Crystal & Symmetry & Case & Functional & Margin from the conduction edge up to the lowest empty d level by G0W0 from HSE06 with spin-orbit coupling [eV] \\
\hline
monoclinic CuMgNiO3 & Cm & start: HSE06 & spin-polarised G₀W₀@HSE06 (with r2SCAN+U's spin-orbit coupling added) & 0.00 \\